Computed values

- InGa2AlSb4 [Pmm2]: PET-MAD-S 1.6 (machine-learned potential) unit-cell volume 244.3 Å³, number of formula units Z 1